{"compound": "In(SeO3)(OH)", "space_group": "P-1", "system": "(0 1 1) face, top layer SeO (out of SeO2), then O, O (out of SeO2) and InO, from the bulk band edges", "method": "r²SCAN", "CBM depth below vacuum [eV]": 2.99}
{"compound": "InGa7As8(1 1 0) surface", "space_group": "F-43m", "system": "top layer Ga4As4, then InGa3As4, from the bulk band edges", "method": "HSE06", "CBM depth below vacuum [eV]": 4.24}
{"compound": "Sc2In2GaN5(1 1 0) surface", "space_group": "C2/m", "system": "12.1-Å-thick slab", "method": "AM05", "CBM depth below vacuum [eV]": 3.16}
{"compound": "CdAl4Sb4S(01-120) surface", "space_group": "R3m", "system": "top layer Al4Sb4, then CdS, from the bulk band edges", "method": "HSE06", "CBM depth below vacuum [eV]": 3.73}
{"compound": "C8H6Br2CdN4(0 1 1) surface", "space_group": "Cmcm", "system": "top layer 2 H, then 4 H, from the bulk band edges", "method": "HSE06", "CBM depth below vacuum [eV]": 4.13}
{"compound": "Cu2Al2Se3S(0 0 1) surface", "space_group": "C2", "system": "top layer Se, then Al, from the bulk band edges", "method": "HSE06", "CBM depth below vacuum [eV]": 3.60}
{"compound": "K2Sn2O3", "space_group": "I213", "system": "(211) surface, ending in O (out of KSnO) over Sn, from the bulk band edges", "method": "r²SCAN", "CBM depth below vacuum [eV]": 1.74}
{"compound": "Ce2N2Se(11-20) surface", "space_group": "P-3m1", "system": "7.8-Å-thick slab", "method": "PBEsol", "CBM depth below vacuum [eV]": 3.17}
{"compound": "TbFe3(BO3)4(01-12) surface", "space_group": "R32", "system": "top layer O, then FeBO (out of TbFeB2O2), O and O, from the bulk band edges", "method": "r2SCAN+U", "remark": "4f levels left out", "CBM depth below vacuum [eV]": 4.42}
{"compound": "Ba3SiCl2(1 0 0) surface", "space_group": "Immm", "system": "9.4-Å-thick slab", "method": "HSE06", "CBM depth below vacuum [eV]": 1.92}
{"compound": "KC6O3NH2Cl2(0 0 1) surface", "space_group": "P-1", "system": "top layer Cl, then H, from the bulk band edges", "method": "HSE06", "CBM depth below vacuum [eV]": 3.74}
{"compound": "Sr2Ga2S5(1 0 0) surface", "space_group": "Pbca", "system": "top layer half a layer of Sr2S2, then S, from the bulk band edges", "method": "r²SCAN", "CBM depth below vacuum [eV]": 2.14}
{"compound": "Ca3IrO6(11-20) surface", "space_group": "R-3", "system": "top layer half a layer of O, then Ca, 2 O, Ca, 2 O, 2 Ir, 2 O, Ca, 2 O, Ca, 2 O and 2 Ca, from the bulk band edges", "method": "r²SCAN", "CBM depth below vacuum [eV]": 4.03}
{"compound": "Ba4In2Te2S5", "space_group": "P4/mbm", "system": "(101) surface, ending in half a plane of S over S and BaInS, from the bulk band edges", "method": "HSE06", "CBM depth below vacuum [eV]": 2.67}
{"compound": "Sr4As2O(1 0 1) surface", "space_group": "I4/mmm", "system": "top layer half a layer of SrO, then Sr, from the bulk band edges", "method": "r2SCAN+rVV10", "CBM depth below vacuum [eV]": 1.06}
{"compound": "Ta2Pt3S8", "space_group": "Pbam", "system": "(010) surface, ending in S over Pt and S, from the bulk band edges", "method": "HSE06", "CBM depth below vacuum [eV]": 4.85}